Calculated properties

## monoclinic Rh₂Al₉ [P2₁/c], at 600 K
r2SCAN results
50% thermal conductivity accumulation frequency: 53 1/cm
90% thermal conductivity accumulation frequency: 151 1/cm